First-principles data

NiYSi [P4/nmm, #129]
functional: r2SCAN
atomic volume: 18 A^3/atom

Tl3BSe3 [P2_1/m, #11], thallium vacancy, 2e (0.19, 0.25, 0.02), under optimal growth conditions for forming this defect
functional: r2SCAN+rVV10 with HSE06 band edges
defect formation energy of the 0 charge state for E_F at the valence band edge: 0.87 eV
defect formation energy of the -1 charge state for E_F at the valence band edge: 0.88 eV

LaCsO2 [P6_3/mmc, #194]
functional: HSE06
remark: without LO-TO splitting
top zone-centre optical mode: 439 cm⁻¹

Fe8Nb3Zr [R3m, #160]
functional: r2SCAN
formation enthalpy: -0.1 eV/atom

CrNiRhPt [Pmmm]
functional: r2SCAN
hyperbolic spectral bandwidth Δ(ħω): 0.00 eV
mean interband ε″ (800–2500 nm): 38

Zr2AsTe [P6_3/mmc, #194]
functional: r2SCAN
V_zz(Zr): 0.25 ×10²¹ V/m²
EFG asymmetry (Zr): 0.00
modulus of the zirconium nuclear quadrupole coupling e²Qq/h: 1.07 MHz
max. NQR freq. (Zr): 0.322 MHz
V_zz(As): 2.17 ×10²¹ V/m²
EFG asymmetry (As): 0.00

Ba2H3F [Pmc2_1, #26]
functional: HSE06
computed E_g^dir: 4.81 eV
computed E_g^SOC: 4.66 eV

InIrNbLi [F-43m, #216]
functional: r2SCAN shifted to the HSE06 gap
refractive index in the long-wavelength limit: 4.55
high-frequency dielectric constant ε_∞: 20.7
refractive index at 589 nm: 6.81
E_onset (direct absorption, α = 1/μm): 1.61 eV
computed absorption threshold measured from the band-gap energy: 0.51 eV
E_onset (direct absorption, α = 10/μm): 1.83 eV

TaSi2–Si(110) interface
functional: r2SCAN with HSE06 band edges
Schottky barrier to the conduction band: 0.492 eV
Schottky barrier to the valence band: 0.627 eV
experiment: TaSi2 on Si: Schottky barrier for electrons = 0.6 eV (n-type, approximate), Schottky barrier for holes = 0.52 eV (p-type)

AuZr8 (100) surface [I4/mmm, #139], 14.3 Å thick layer
functional: BEEF-vdW
density of states N(E) averaged over approximately E_F ± 0.2 eV: 1.343 states/eV per atom

ZnCdO2 [P2_1, #4]
functional: r2SCAN shifted to the HSE06 gap
RI (λ = 589 nm, ⊥ ab plane): 2.30
refractive index n_b at 589 nm: 2.31
refractive index n along [100] at λ = 589 nm: 2.36

KMnICl2 [P21/m]
functional: r2SCAN+U+rVV10
Mn–Cl nearest-neighbor distance: 2.33 Å
Mn–I nearest-neighbor distance: 2.72 Å
K–Cl nearest-neighbor distance: 3.10 Å

Ba2Si3O8 [P2_1/c, #14], hole-type charge carriers
functional: HSE06 + SOC
remark: The holes are so heavy that they may hop rather than move in bands, which the calculation assumes
thermopower at 900 K for a doping level of 1e+18 cm⁻³: 828 μV K⁻¹
thermopower at 900 K for a doping level of 1e+19 cm⁻³: 630 μV K⁻¹
thermopower at 900 K for a doping level of 1e+20 cm⁻³: 431 μV K⁻¹
thermopower at 900 K for a doping level of 1e+21 cm⁻³: 235 μV K⁻¹

Ni2SrAs2O8 [R-3, #148]
functional: DD-RSH-CAM
computed widest band gap in the vicinity of the Fermi level: 6.391 eV
computed HOMO-LUMO gap: 6.391 eV
largest single-site spin moment (m_max): 1.850 μB

ZnNi5 [Pmmn, #59]
functional: r2SCAN
electron occupation of the 3d subshell per nickel atom: 8.9
centroid of the occupied Ni 3d PDOS (E_F = 0): -2.06 eV
electron occupation of the 3d subshell per zinc atom: 10
centroid of the occupied Zn 3d PDOS (E_F = 0): -7.40 eV

NpCa2K3O6 [C2/m, #12]
functional: HSE06
computed bandgap energy: 3.1 eV

Sn3Cd3La2 [Pmmm, #47]
functional: r2SCAN
intraband plasma frequency: 4.71 eV
√⟨v_F²⟩: 6.85 ×10⁵ m/s
ρλ: 16.4 ×10⁻¹⁶ Ω m²
minimum plasma frequency: 4.64 eV
largest principal value of ω_p: 4.84 eV
ρ_0λ along the best axis: 16.3 ×10⁻¹⁶ Ω m²

NiAs-type ScTe
functional: LDA
spin-fluctuation repulsion μ_s: 0.20

a-Ta-Ge-O (cation ratio Ta:Ge = 77:23)
functional: r2SCAN
remark: a learned potential made the glass
ε(0): 15.1

NiPtNb2 [Cmmm, #65]
functional: HSE06
density of states N(E) averaged over approximately E_F ± 0.4 eV: 0.498 states/eV per atom

Hf2TiInB [P4/mmm]
functional: r2SCAN
computed bandgap energy: 0.0 eV

ScAs3O9 [Cc, #9]
functional: r2SCAN
remark: signs depend on the cell's orientation
piezo coefficient d31: 1.3 pC/N
piezo coefficient d32: -2.6 pC/N
piezo coefficient d33: 2.1 pC/N
piezo coefficient d35: 3.5 pC/N

PdRu7 [Im-3m, #229], in the unit cell of Fe7Pd
functional: PBEsol
density of states N(E) averaged over approximately E_F ± 0.2 eV: 1.514 states/eV per atom

perovskite MnTlF3
functional: HSE06
computed E_g^dir: 4.47 eV
computed E_g^SOC: 4.18 eV